Crystal	Symmetry	Case	Theory	Result
Mn<sub>5</sub>MgSe<sub>6</sub>	C2/m	at 300 K	r²SCAN	size of cubic forces relative to harmonic forces in per cent for classical thermal motion 24; 4ph percentage of the scattering rate of heat-carrying modes 18
GaMnCrTa	F-43m	-	r²SCAN	interband part of Im ε(ω) at a photon energy of 0.5 eV 35; interband part of Im ε(ω) at a photon energy of 0.75 eV 26; interband part of Im ε(ω) at a photon energy of 1 eV 23; interband part of Im ε(ω) at a photon energy of 1.25 eV 24; interband part of Im ε(ω) at a photon energy of 1.5 eV 21; interband part of Im ε(ω) at a photon energy of 2 eV 23